Simulation summary

Crystal  Symmetry  Method  Result
B4 magnesium selenide  -  SevenNet-0 (machine-learned potential)  unit cell volume (4 atoms) 108.1 Å³; volume per atom 27.02 Å³
scandium monotelluride  Fm-3m, #225  r²SCAN  unit cell volume (Z = 4) 203.9 Å³
URh5Zn2  I4/mmm  r²SCAN  unit cell volume 233.4 Å³; number of formula units Z 2
As1 Ga1 In1 N1  Pmm2, #25  GGA-PBE  unit cell volume (Z = 1) 77.72 Å³; volume per atom 19.43 Å³
CaC2-type lutetium dicarbide  I4/mmm, #139  rVV10  unit cell volume (Z = 2) 78.60 Å³; volume per atom 13.10 Å³
Ge1 Pd2 Si1  Pmc2_1, #26  GGA-PBEsol  unit cell volume 121.5 Å³; number of atoms in the cell 8; volume per atom 15.19 Å³
Al3As2Bi  I-4m2  PET-OMat-S (machine-learned potential)  unit cell volume (Z = 2) 318.8 Å³
Au1 Sc1  Pnma, #62  r²SCAN  unit cell volume 160.4 Å³; number of atoms in the cell 8; volume per atom 20.05 Å³
TaNbIn  I4mm  GGA-PBEsol  unit cell volume (6 atoms) 112.8 Å³; volume per atom 18.80 Å³
Ge3 Ni1 Tm1  Cmmm, #65  GGA-PBE  unit cell volume 358.4 Å³; number of atoms in the cell 20; volume per atom 17.92 Å³
SrNpO4  R-3m  GGA-PBE  unit cell volume (hexagonal axes) 249.1 Å³; number of formula units Z 3
B4 Hf2 In1 Ti1  P-6m2, #187  GGA-PBEsol  unit cell volume (8 atoms) 96.80 Å³